Computed values

Compound; Symmetry; Case; Theory; Result
ordered In0.75Ga0.25N; #8; -; r2SCAN meta-GGA; bulk modulus 150 GPa
MoLi6N4; #137; -; r2SCAN meta-GGA; "vibrational Helmholtz energy A_vib at 50 K 82 meV per atom; vibrational Helmholtz energy A_vib at 100 K 82 meV per atom; vibrational Helmholtz energy A_vib at 200 K 77 meV per atom; vibrational Helmholtz energy A_vib at 298 K 67 meV per atom; vibrational Helmholtz energy A_vib at 600 K 3 meV per atom; vibrational Helmholtz energy A_vib at 1000 K -136 meV per atom"
Na2Ta4O11; R-3c; no spin; r2SCAN+U; formation energy -3.09 eV per atom
β-Ga2O3(001) with a TiPt8 overlayer; -; -; r2SCAN meta-GGA; interfacial energy per unit area (γ_int) 1.18 J/m^2